According to r2SCAN0, ZrYF7 in P21, No. 4 has a cell volume of 275.6 Å³ and a number of atoms in the cell of 18.
At the PBEsol level, face-centered cubic Pd shows a cell volume of 58.18 Å³, a number of atoms in the cell of 4 and a volume per atom of 14.54 Å³.
At the r2SCAN+rVV10 level, Bi8Cu2Mn7 in P-3m1, No. 164 shows a cell volume of 388.3 Å³ and a number of formula units Z of 1.
At the PBEsol level, GaPd2Mg in P4/mmm, No. 123 shows a cell volume of 58.93 Å³ and a number of atoms in the cell of 4.
At the HSE06 level, NiAs-type MgSe shows a cell volume (4 atoms) of 82.20 Å³.
At the PET-OMat-S (machine-learned potential) level, Al3Au in I4/mmm shows a cell volume (Z = 2) of 132.6 Å³ and a volume per atom of 16.58 Å³.
At the vdW-DF level, CuKSe in P-6m2, No. 187 shows a cell volume (3 atoms) of 80.32 Å³.
At the WC level, PbCdNa2 in F-43m, No. 216 shows a cell volume (16 atoms) of 398.5 Å³.